DFT results

| compound | space group | theory | cell volume (hexagonal axes) [Å³] | number of formula units Z | volume per atom [Å³] |
|---|---|---|---|---|---|
| Re4S4TeSe3 | R3m, rhombohedral | HISS | 687.7 | 3 | 19.10 |